Computed values

tetragonal Y5PtS4 (I4/mmm, #139) / DFT-r2SCAN / color coordinate L* 70 / color coordinate a* 9 / colour coordinate b* 30 / chroma (C*ab) 31
tetragonal Sc10Pb4N3 (I4/mmm, #139) / r2SCAN+rVV10 / interfacial adhesion work with MgO(001) computed using r2SCAN+rVV10 0.81 J m-2